Calculated properties

r²SCAN predicts that HoCu4Be [P-6m2, no. 187] has a unit-cell volume (Z = 1) of 82.98 Å³.
SevenNet-0 (machine-learned potential) gives RhCo2 [P-3m1, no. 164] a cell volume (Z = 2) of 72.61 Å³.
r2SCAN+rVV10 predicts that K2Sc9Te12 [P-31m, no. 162] has a cell volume V of 687.7 Å³ and a number of formula units Z of 1.
SevenNet-l3i5 (machine-learned potential) predicts that Ta3NbO10 [Pm, no. 6] has a cell volume V of 199.1 Å³ and a number of formula units Z of 1.
optPBE-vdW predicts that ScPt2Ni [P4/mmm, no. 123] has a volume of the conventional unit cell (Z = 1) of 60.98 Å³.
HISS gives Mn3Pb [Pm-3m, no. 221] (remark: not the ground state) a unit-cell volume of 83.40 Å³, a number of atoms in the cell of 4 and a volume per atom of 20.85 Å³.
GGA-PBEsol gives PbGe3Te4 [Cm, no. 8] a cell volume V (Z = 2) of 453.0 Å³.
GGA-PBE predicts that In2AlN3 [Cmc21] has a volume of the unit cell of 335.8 Å³ and a number of atoms in the cell of 24.
HSE06+D3 predicts that AlS [R3m] has a unit cell volume (hexagonal axes) of 250.3 Å³ and a number of atoms in the cell of 12.
HSE gives Nb3Ru4Al [I4/mmm, no. 139] a conventional cell volume (Z = 2) of 238.6 Å³.
r²SCAN predicts that SrCo2As2 [I4/mmm] has a cell volume V (Z = 2) of 181.0 Å³ and a volume per atom of 18.10 Å³.
r²SCAN predicts that GeCSi4 [P-1, no. 2] has a cell volume (Z = 2) of 201.5 Å³.
non-SCC DFTB (tight binding) gives orthorhombic tridymite (SiO2) [C2221, no. 20] a volume of the conventional unit cell (24 atoms) of 333.7 Å³.
r²SCAN gives AgPd3O6 [Cmmm, no. 65] a unit-cell volume of 228.6 Å³ and a number of formula units Z of 2.
r2SCAN+rVV10 predicts that SrC3 [Pm, no. 6] has a unit cell volume (Z = 6) of 374.4 Å³.
HSE predicts that Rb2CdGeSe4 [I-4, no. 82] has a unit cell volume (16 atoms) of 528.1 Å³ and a volume per atom of 33.00 Å³.
r²SCAN gives Ca4Nb2O9 [P63/m, no. 176] a unit cell volume of 415.7 Å³ and a number of atoms in the cell of 30.
r²SCAN gives Mn2Ni [Immm, no. 71] a unit cell volume (Z = 2) of 78.42 Å³.
r2SCAN+D4 gives SrCdBiH [P4/nmm, no. 129] a unit cell volume (Z = 2) of 192.2 Å³.
WC gives Ti2SiC [P4/mmm, no. 123] a volume of the conventional unit cell (4 atoms) of 52.06 Å³.
r2SCAN+rVV10 predicts that PbTe [P63/mmc, no. 194] has a volume of the unit cell of 275.5 Å³ and a number of formula units Z of 4.
GGA-PBEsol gives LaNbS4 [I41/a, no. 88] a volume of the conventional unit cell of 575.8 Å³ and a number of atoms in the cell of 24.
GGA-PBEsol gives NiCo3GeSi3 [R3, no. 146] a conventional cell volume (hexagonal axes, 24 atoms) of 264.4 Å³.
SevenNet-0 (machine-learned potential) predicts that Pb2ScNbO6 [P4/mmm, no. 123] has a volume of the conventional unit cell of 139.4 Å³ and a number of atoms in the cell of 10.